1. K₂PbMnBr₆ (potassium lead manganese bromide) (R3̄): hybrid DFT (HSE06) calculated lowest direct bandgap 3.92 eV, calculated electronic band gap Eg with SOC included 3.36 eV